With DFT-r2SCAN, we obtain for MnPRh (space group P-62m) a ρ_calc of 7.76 g/cm³, a formation energy with respect to competing phases of 7 meV per atom, a cohesive energy (E_coh) of 4.76 eV atom⁻¹ and a D(E_F) of 0.28 per eV per atom.
Calculations on BaBr5ClPb2 (space group Cm) with DFT-PBEsol yield a heat of formation of -1.5 eV atom⁻¹.
With DFT-r2SCAN, we obtain for H8N4NaY (space group Cc) a conduction-band effective mass of 0.47 m_0.
Calculations on BaGaPd2 (space group R-3m) with SevenNet-0 (machine-learned potential) yield a volume of 24 Å^3/atom.